Computed values

Cu6Mg2Sb5 in #139
functional: r2SCAN
convex hull distance ΔE_hull: 250 meV atom⁻¹
cohesion energy: 2.94 eV atom⁻¹
Fermi-level density of states: 0.42 per eV per atom
Sommerfeld constant without mass enhancement: 12.7 mJ/(mol K²)
ρ: 6.19 g/cc
DFT+SOC formation energy: 0.096 eV atom⁻¹

BaS2SeTi in #123
functional: r2SCAN
convex hull distance ΔE_hull: 82 meV atom⁻¹
cohesion energy: 4.84 eV atom⁻¹
Fermi-level density of states: 0.18 per eV per atom
Sommerfeld constant without mass enhancement: 2.05 mJ/(mol K²)
ρ: 4.63 g/cc